First-principles data

Within r2SCAN meta-GGA, trigonal Be2CaP2 (#164) is found to have a calculated VBM–CBM gap of 1.00 eV.
Within r2SCAN+rVV10, monoclinic TiHf2Te4 (#12) is found to have an E_f of -0.89 eV per atom.
An oxygen interstitial neighboring an oxygen interstitial in HZO (#7) (ordered mixed crystal) was studied in HSE06 hybrid DFT, where its metastable (-/0) level relative to the valence band maximum equals 2.83 eV, its metastable (-/0) level's depth below the conduction band minimum equals 2.76 eV, its metastable (2-/-) level relative to the valence band maximum equals 1.63 eV, its metastable (2-/-) level's depth below the conduction band minimum equals 3.95 eV, its metastable (3-/2-) level relative to the valence band maximum equals 2.64 eV and its metastable (3-/2-) level's depth below the conduction band minimum equals 2.94 eV.
amorphous Fe62B29C9 was studied in r2SCAN meta-GGA (remark: a learned potential made the glass), where its constant-volume specific heat (harmonic approximation, 500 K) equals 0.587 J/(g K) and its constant-volume specific heat (harmonic approximation, 600 K) equals 0.603 J/(g K).
orthorhombic ZnHoCsTe3 (#63) was studied in r2SCAN meta-GGA (remark: 4f levels left out), where its calculated minimum direct band gap equals 1.77 eV. When it is measured, the band gap is 2.12 eV (approximate value).
cubic AlZr3C (#221) was studied in r2SCAN+rVV10, where its net spin moment equals 0.00 μ_B/atom.
Within r2SCAN meta-GGA, Hf4BiSbAs2 (P-6m2) is found to have a n(Hf 5d) per atom summed over filled states of 3.2, an EF-referenced center of mass of the occupied Hf 5d partial DOS of -3.00 eV, a n(Bi 6s) per atom summed over filled states of 1.6, an EF-referenced center of mass of the occupied Bi 6s partial DOS of -11.55 eV, a n(Bi 6p) per atom summed over filled states of 3.6 and an EF-referenced center of mass of the occupied Bi 6p partial DOS of -3.16 eV.
Within r2SCAN+rVV10 with HSE06 band edges, Ni on Mg's site in Mg2Al2S5 (P-3m1) (in the growth that favours it most) is found to have a formation energy at the VBM for charge state +2 of -0.61 eV, a formation energy at the VBM for charge state +1 of -0.27 eV, a formation energy at the VBM for charge state 0 of 0.32 eV, a formation energy at the VBM for charge state -1 of 3.20 eV and a formation energy at the VBM for charge state -2 of 6.58 eV.
Within PET-MAD-S 1.6 (machine-learned potential), Nb2V2CN3 (P3m1) is found to have a volume of 9.9 Å^3/atom.
Within r2SCAN+rVV10, CrTeSe4 (P2/m) (at 300 K) (remark: metallic, and in good metals electrons carry most of the heat; the lattice part leaves out scattering by electrons, so may be too high) is found to have a κ_lat of 8.3 W/(m·K), a lattice thermal conductivity κl in the absence of isotopic disorder of 8.5 W/(m·K), a phonon thermal conductivity κph in grains of size 100 nm of 5.1 W/(m·K), a lattice heat diffusivity of 5.0 mm²/s, a heat capacity at constant volume (Cv) of 1.65 MJ/(m³ K) and a heat-capacity-weighted relative anharmonic linewidth (% of phonon frequency) of 0.91.
tetragonal AlCuAg2S4 (#82) was studied in r2SCAN meta-GGA, where its worst-axis ρ0λ equals 25.0 ×10⁻¹⁶ Ω m² and its transport spin polarization Pt equals -4 %.
MgTiMo(PO4)3 (R3c) was studied in r2SCAN+U, where its P–O nearest-neighbor distance equals 1.49 Å, its Ti–O nearest-neighbor distance equals 1.88 Å, its Mo–O nearest-neighbor distance equals 2.03 Å and its Mg–O nearest-neighbor distance equals 2.12 Å.
Within DFT (PBEsol), the (110) face of orthorhombic BiCuSF2 (#63) (d_slab = 11.0 Å) is found to have a surface electron affinity (EA) of 3.66 eV.
Sulfur at the nitrogen position in monoclinic NbSr2N3 (#15) (Wyckoff position 8f (0.17, 0.34, 0.37)) was studied in r2SCAN with HSE06 band edges, where its no-phonon line energy for hole trapping by the defect in charge state 0 equals 2.38 eV, its reorganization energy for hole capture by the q = 0 defect equals 0.67 eV, its ⟨ħω⟩ (h⁺ capture, initial q = 0) equals 52 meV, its lower limit of the Huang-Rhys parameter for hole capture at q = 0 equals 12.9 and its peak photon energy emitted if hole capture by the 0 charge state is radiative equals 1.70 eV.
Within r2SCAN meta-GGA, orthorhombic Ag6Pd6Ca (#71) is found to have an interband imaginary permittivity ε″ at 0.5 eV of 78, an interband imaginary permittivity ε″ at 0.75 eV of 47, an interband imaginary permittivity ε″ at 1 eV of 29, an interband imaginary permittivity ε″ at 1.25 eV of 18, an interband imaginary permittivity ε″ at 1.5 eV of 15 and an interband imaginary permittivity ε″ at 2 eV of 12.
Within r2SCAN meta-GGA, cubic TaGaF6 (#225) is found to have a theoretical density of 3.26 g/cm³, an energy relative to competing phases of 50 meV per atom and a cohesive energy of the solid of 5.04 eV per atom.
Within r2SCAN meta-GGA, hexagonal Al3WY3Ge2 (#189) is found to have a Vzz(Y) of 1.51 ×10²¹ V/m², an EFG asymmetry (Y) of 0.65, a Vzz(W) of -12.5 ×10²¹ V/m², an EFG asymmetry (W) of 0.08, a Vzz(Al) of -3.28 ×10²¹ V/m² and an EFG asymmetry (Al) of 0.52.
Within r2SCAN+rVV10 with HSE06 band edges, Fm-3m Ir(110) on Pm-3m Sr3BiN(110) (remark: this method failed a lab check: a barrier's change between two metals on one substrate) is found to have an electron barrier height of 0.27 eV.
Conduction-band electrons in monoclinic Mg3Te2Se (#9) was studied in r2SCAN+SOC, where its absolute Seebeck coefficient S(T = 900 K) at doping level N = 1e+18 cm⁻³ equals -522 μV/K, its absolute Seebeck coefficient S(T = 900 K) at doping level N = 1e+19 cm⁻³ equals -334 μV/K and its absolute Seebeck coefficient S(T = 900 K) at doping level N = 1e+20 cm⁻³ equals -193 μV/K.
orthorhombic NiCu3V4 (#42) was studied in SevenNet-l3i5 (machine-learned potential) (remark: doubtful: the cell and its end members may not have kept one structure), where its ΔE_mix vs. Pmma VNi and Pmma VCu equals 21.24 meV per atom.
the Cs2O(0001)/SrF2(111) heterojunction was studied in r2SCAN+rVV10 with HSE06 band edges, where its ΔEv (Cs2O relative to SrF2) equals 7.14 eV and its ΔEc (Cs2O relative to SrF2) equals 0.340 eV.
tetragonal AgRu2Sc3 (#123) was studied in r2SCAN meta-GGA, where its volume equals 17.5 Å^3/atom.
tetragonal Ca2Sr2P2O (#139) was studied in the RPA on formation and cohesion (on r2SCAN's orbitals), where its cohesive energy in the random-phase approximation equals 4.08 eV per atom and its ACFDT-RPA formation energy equals -1.89 eV per atom.
tetragonal Pt2SrSb2 (#139) was studied in r2SCAN meta-GGA, where its calculated VBM–CBM gap equals 0.00 eV. When Pt2SrSb2 (phase not stated) is measured, the band gap is 0 eV (a metal, no gap).